DFT results

According to DFT (r2SCAN), AuPdCaGe2 [No. 119] has an energy above hull of 52 meV/atom, a cohesive energy of 4.06 eV/atom, a states at Fermi level of 0.41 per eV per atom, an unenhanced Sommerfeld coefficient of 4.85 mJ/(mol K²), a density of 8.30 g/cm³ and a formation energy with spin-orbit coupling of -0.596 eV/atom.

At the DFT (r2SCAN) level, Ni9La2Ba [No. 166] shows an energy above hull of 121 meV/atom, a cohesive energy of 4.41 eV/atom, a states at Fermi level of 0.61 per eV per atom, an unenhanced Sommerfeld coefficient of 17.4 mJ/(mol K²) and a density of 8.49 g/cm³.

According to DFT (r2SCAN), PaMnTl2S4 [No. 10] has an energy above hull of 69 meV/atom, a cohesive energy of 4.33 eV/atom, a states at Fermi level of 0.21 per eV per atom, an unenhanced Sommerfeld coefficient of 3.92 mJ/(mol K²), a density of 6.84 g/cm³ and a formation energy with spin-orbit coupling of -1.104 eV/atom.

At the r²SCAN+rVV10 level, ZnPd2Ba2 [No. 166] shows an energy above hull of 55 meV/atom, a cohesive energy of 3.49 eV/atom, a states at Fermi level of 0.65 per eV per atom, an unenhanced Sommerfeld coefficient of 7.60 mJ/(mol K²) and a density of 5.59 g/cm³.

At the r²SCAN+U level, Np2CsF8 [No. 12] shows an energy above hull of 12 meV/atom, a states at Fermi level of 0.77 per eV per atom, an unenhanced Sommerfeld coefficient of 19.9 mJ/(mol K²), a density of 6.89 g/cm³ and a states at Fermi level with spin-orbit coupling of 0.83 per eV per atom.

At the DFT (r2SCAN) level, Zr6Ir7Ga16 [Fm-3m] shows an energy above hull of 54 meV/atom, a cohesive energy of 5.14 eV/atom, a states at Fermi level of 0.49 per eV per atom, an unenhanced Sommerfeld coefficient of 33.6 mJ/(mol K²), a density of 10.64 g/cm³ and a formation energy with spin-orbit coupling of -0.667 eV/atom.

At the DFT (r2SCAN) level, Ru4TiHf3 [No. 47] shows an energy above hull of 25 meV/atom, a cohesive energy of 6.95 eV/atom, a states at Fermi level of 0.20 per eV per atom, an unenhanced Sommerfeld coefficient of 3.76 mJ/(mol K²), a density of 12.6 g/cm³ and a formation energy with spin-orbit coupling of -0.840 eV/atom.

At the DFT (r2SCAN) level, Zr2Fe3Ge [P63/mmc] shows an energy above hull of 40 meV/atom, a cohesive energy of 5.27 eV/atom, a states at Fermi level of 0.45 per eV per atom, an unenhanced Sommerfeld coefficient of 6.36 mJ/(mol K²) and a density of 7.75 g/cm³.

At the DFT (r2SCAN) level, Fe2CaSi3 [No. 63] shows an energy above hull of 21 meV/atom, a cohesive energy of 4.60 eV/atom, a states at Fermi level of 0.24 per eV per atom, an unenhanced Sommerfeld coefficient of 3.30 mJ/(mol K²) and a density of 4.44 g/cm³.

At the DFT (r2SCAN) level, SrNiSn2 [Cmcm] shows an energy above hull of 0.0 meV/atom, a cohesive energy of 3.76 eV/atom, a states at Fermi level of 0.49 per eV per atom, an unenhanced Sommerfeld coefficient of 4.60 mJ/(mol K²), a density of 6.54 g/cm³ and a formation energy with spin-orbit coupling of -0.519 eV/atom.

At the DFT (r2SCAN) level, Nb6InSb [Pm-3] shows an energy above hull of 21 meV/atom, a cohesive energy of 5.65 eV/atom, a states at Fermi level of 1.23 per eV per atom, an unenhanced Sommerfeld coefficient of 23.12 mJ/(mol K²), a density of 8.87 g/cm³ and a formation energy with spin-orbit coupling of -0.204 eV/atom.

At the r²SCAN+rVV10 level, NpSbTe4 [No. 12] shows an energy above hull of 202 meV/atom, a cohesive energy of 3.43 eV/atom, a states at Fermi level of 0.41 per eV per atom, an unenhanced Sommerfeld coefficient of 5.76 mJ/(mol K²), a density of 6.89 g/cm³ and a formation energy with spin-orbit coupling of -0.475 eV/atom.

At the DFT (r2SCAN) level, Cr6Ni16Si7 [Fm-3m] shows an energy above hull of 0.0 meV/atom, a cohesive energy of 4.84 eV/atom, a states at Fermi level of 0.57 per eV per atom, an unenhanced Sommerfeld coefficient of 39.2 mJ/(mol K²) and a density of 7.16 g/cm³.

According to DFT (r2SCAN), RhCrV6 [No. 65] has an energy above hull of 23 meV/atom, a cohesive energy of 4.80 eV/atom, a states at Fermi level of 0.70 per eV per atom, an unenhanced Sommerfeld coefficient of 13.12 mJ/(mol K²) and a density of 7.38 g/cm³.

According to DFT (r2SCAN), NiZrP2 [No. 62] has an energy above hull of 84 meV/atom, a cohesive energy of 5.25 eV/atom, a states at Fermi level of 0.42 per eV per atom, an unenhanced Sommerfeld coefficient of 3.92 mJ/(mol K²) and a density of 5.79 g/cm³.

At the r²SCAN+rVV10 level, PaH2Cl2 [No. 166] shows an energy above hull of 0.0 meV/atom, a cohesive energy of 4.20 eV/atom, a states at Fermi level of 0.10 per eV per atom, an unenhanced Sommerfeld coefficient of 1.15 mJ/(mol K²), a density of 6.13 g/cm³ and a formation energy with spin-orbit coupling of -1.368 eV/atom.

At the DFT (r2SCAN) level, Pt3PdSb8 [No. 148] shows an energy above hull of 1 meV/atom, a cohesive energy of 3.94 eV/atom, a states at Fermi level of 0.13 per eV per atom, an unenhanced Sommerfeld coefficient of 3.8 mJ/(mol K²), a density of 10.03 g/cm³ and a formation energy with spin-orbit coupling of -0.471 eV/atom.

According to DFT (r2SCAN), GaAu4Sr2Ge3 [No. 115] has an energy above hull of 1 meV/atom, a cohesive energy of 3.73 eV/atom, a states at Fermi level of 0.38 per eV per atom, an unenhanced Sommerfeld coefficient of 9.0 mJ/(mol K²), a density of 9.71 g/cm³ and a formation energy with spin-orbit coupling of -0.568 eV/atom.

At the DFT (r2SCAN) level, AgPdMgSc [No. 216] shows an energy above hull of 27 meV/atom, a cohesive energy of 3.71 eV/atom, a states at Fermi level of 0.61 per eV per atom, an unenhanced Sommerfeld coefficient of 5.72 mJ/(mol K²) and a density of 6.60 g/cm³.

Experiment gives VB (Cmcm) a density of 5.6 g/cm³. According to DFT (r2SCAN), VB [Pnma] has an energy above hull of 9 meV/atom, a cohesive energy of 6.34 eV/atom, a states at Fermi level of 0.24 per eV per atom, an unenhanced Sommerfeld coefficient of 1.12 mJ/(mol K²) and a density of 5.70 g/cm³.

At the DFT (r2SCAN) level, ZnRh2Sc [No. 225] shows an energy above hull of 9 meV/atom, a cohesive energy of 4.92 eV/atom, a states at Fermi level of 0.44 per eV per atom, an unenhanced Sommerfeld coefficient of 4.20 mJ/(mol K²) and a density of 8.88 g/cm³.

Measurements on PtSe2 (P-3m1) find a density of 9.53 g/cm³. According to r²SCAN+rVV10, 1T-PtSe2 [P-3m1] has an energy above hull of 0.0 meV/atom, a cohesive energy of 4.28 eV/atom, a states at Fermi level of 0.08 per eV per atom, an unenhanced Sommerfeld coefficient of 0.57 mJ/(mol K²), a density of 9.23 g/cm³ and a formation energy with spin-orbit coupling of -0.435 eV/atom.

According to DFT (r2SCAN), SnAlSr2S5 [No. 36] has an energy above hull of 68 meV/atom, a cohesive energy of 4.36 eV/atom, a states at Fermi level of 0.30 per eV per atom, an unenhanced Sommerfeld coefficient of 6.39 mJ/(mol K²), a density of 3.72 g/cm³ and a formation energy with spin-orbit coupling of -1.561 eV/atom.

At the DFT (r2SCAN) level, Ni9Ti2Y [No. 123] shows an energy above hull of 77 meV/atom, a cohesive energy of 4.96 eV/atom, a states at Fermi level of 0.40 per eV per atom, an unenhanced Sommerfeld coefficient of 11.4 mJ/(mol K²) and a density of 8.08 g/cm³.

At the DFT (r2SCAN) level, ZnCuPdLa [No. 160] shows an energy above hull of 44 meV/atom, a cohesive energy of 3.85 eV/atom, a states at Fermi level of 0.56 per eV per atom, an unenhanced Sommerfeld coefficient of 5.32 mJ/(mol K²) and a density of 7.75 g/cm³.

At the DFT (r2SCAN) level, Ga2Cu2Ir2TiHf [No. 115] shows an energy above hull of 107 meV/atom, a cohesive energy of 5.41 eV/atom, a states at Fermi level of 0.65 per eV per atom, an unenhanced Sommerfeld coefficient of 12.16 mJ/(mol K²), a density of 12.45 g/cm³ and a formation energy with spin-orbit coupling of -0.559 eV/atom.

According to r²SCAN+rVV10, AgTlK2Cl5 [No. 123] has an energy above hull of 70 meV/atom, a cohesive energy of 3.02 eV/atom, a states at Fermi level of 0.22 per eV per atom, an unenhanced Sommerfeld coefficient of 4.77 mJ/(mol K²), a density of 3.59 g/cm³ and a formation energy with spin-orbit coupling of -1.454 eV/atom.

According to DFT (r2SCAN), Ca3Rh [Pnma] has an energy above hull of 0.0 meV/atom, a cohesive energy of 3.23 eV/atom, a states at Fermi level of 0.53 per eV per atom, an unenhanced Sommerfeld coefficient of 5.00 mJ/(mol K²) and a density of 3.13 g/cm³.

At the DFT (r2SCAN) level, Mg2CoSn [P63/mmc] shows an energy above hull of 164 meV/atom, a cohesive energy of 2.88 eV/atom, a states at Fermi level of 0.46 per eV per atom, an unenhanced Sommerfeld coefficient of 4.36 mJ/(mol K²), a density of 5.16 g/cm³ and a formation energy with spin-orbit coupling of -0.032 eV/atom.

At the r²SCAN+rVV10 level, SnNiTe4 [No. 10] shows an energy above hull of 65 meV/atom, a cohesive energy of 3.22 eV/atom, a states at Fermi level of 0.37 per eV per atom, an unenhanced Sommerfeld coefficient of 5.28 mJ/(mol K²), a density of 7.07 g/cm³ and a formation energy with spin-orbit coupling of -0.153 eV/atom.

According to r²SCAN+rVV10, Pu2Br5 [No. 11] has an energy above hull of 0.0 meV/atom, a cohesive energy of 4.05 eV/atom, a states at Fermi level of 0.86 per eV per atom, an unenhanced Sommerfeld coefficient of 14.21 mJ/(mol K²), a density of 6.75 g/cm³ and a formation energy with spin-orbit coupling of -1.867 eV/atom.

At the DFT (r2SCAN) level, ZnCo3B2 [No. 12] shows an energy above hull of 43 meV/atom, a cohesive energy of 4.84 eV/atom, a states at Fermi level of 0.33 per eV per atom, an unenhanced Sommerfeld coefficient of 4.62 mJ/(mol K²) and a density of 8.02 g/cm³.